Simulation summary

We ran r²SCAN+rVV10 on Ba3SiP3 (Cmce, no. 64) and found that its unit cell volume (Z = 8) is 1638 Å³.

When Pb2AlTaO6 (Fm-3m, no. 225) is calculated with vdW-DF2, the volume of the conventional unit cell (Z = 4) is 520.0 Å³.

When BaBi2O6 (P-31m) is calculated with PET-OMat-S (machine-learned potential), the unit-cell volume is 165.0 Å³, the number of formula units Z is 1 and the volume per atom is 18.33 Å³.

When Hf3SSeTe4 (P3m1) is calculated with rev-vdW-DF2, the unit cell volume (Z = 1) is 254.3 Å³ and the volume per atom is 28.26 Å³.

When MgCu2 (Fd-3m) is calculated with r²SCAN+rVV10, the volume of the conventional unit cell (24 atoms) is 333.4 Å³.

We ran r2SCAN meta-GGA on Gd8CoAl7O24 (P-1, no. 2) and found that its cell volume is 414.8 Å³ and its number of atoms in the cell is 40.

When NaCuZrTe3 (Pnma, no. 62) is calculated with r2SCAN meta-GGA, the unit-cell volume (Z = 4) is 667.0 Å³.

We ran r²SCAN+rVV10 on PbPaTe (I4/mmm, no. 139) and found that its cell volume V (12 atoms) is 346.4 Å³.

We ran r2SCAN meta-GGA on rock salt ZrO and found that its unit cell volume is 95.76 Å³ and its number of atoms in the cell is 8.

When Cd2Zn3Se2Te3 (R3m, no. 160) is calculated with Stillinger-Weber (force field), the conventional cell volume (hexagonal axes) is 841.7 Å³, the number of formula units Z is 3 and the volume per atom is 28.06 Å³.

We ran HSEsol on LaZnGe (P-6m2) and found that its conventional cell volume (Z = 1) is 67.90 Å³.

When Ho2CF2 (P-3m1, no. 164) is calculated with r2SCAN meta-GGA, the volume of the unit cell is 71.45 Å³ and the number of formula units Z is 1.

We ran r2SCAN meta-GGA on NiPd3Al4 (P4/mmm, no. 123) and found that its unit cell volume (8 atoms) is 108.8 Å³.

We ran PET-MAD-S 1.6 (machine-learned potential) on PbSi2CGe2 (Imm2, no. 44) and found that its volume of the unit cell is 252.8 Å³ and its number of formula units Z is 2.

We ran GGA-PBEsol on Y2LuScS6 (C2/m, no. 12) and found that its unit-cell volume (20 atoms) is 413.7 Å³.

When NiAl2 (Pnma, no. 62) is calculated with r2SCAN meta-GGA, the volume of the conventional unit cell is 157.2 Å³ and the number of formula units Z is 4.

We ran r²SCAN+rVV10 on BaHfTe3 (Pnma, no. 62) and found that its unit-cell volume (20 atoms) is 679.0 Å³ and its volume per atom is 33.95 Å³.

When GeTa5N4 (P-6m2, no. 187) is calculated with r2SCAN meta-GGA, the cell volume is 119.1 Å³ and the number of formula units Z is 1.

We ran r2SCAN meta-GGA on CaAl2S4 (Pnma, no. 62) and found that its unit cell volume (28 atoms) is 603.7 Å³.

We ran r2SCAN meta-GGA on NaBCl4 (Cmcm, no. 63) and found that its unit cell volume (Z = 4) is 568.8 Å³ and its volume per atom is 23.70 Å³.

When LuBiO4 (P21/c, no. 14) is calculated with PET-MAD-S 1.6 (machine-learned potential), the unit-cell volume (Z = 4) is 312.4 Å³ and the volume per atom is 13.02 Å³.

When 3R-WS2 (R3m) is calculated with PET-OMAD-S+D3(BJ) (machine-learned potential), the cell volume V (hexagonal axes) is 148.1 Å³ and the number of atoms in the cell is 9.

We ran r²SCAN+rVV10 on CsRb2Br3 (P-3m1, no. 164) and found that its cell volume V is 253.9 Å³ and its number of formula units Z is 1.

When MoNbSe4 (P-6m2, no. 187) is calculated with PBE+D3(BJ), the unit cell volume is 122.4 Å³ and the number of atoms in the cell is 6.